Computed values

When PdSi deposited on AlN (0001) is calculated with r²SCAN, the interface energy is 1.68 J/m².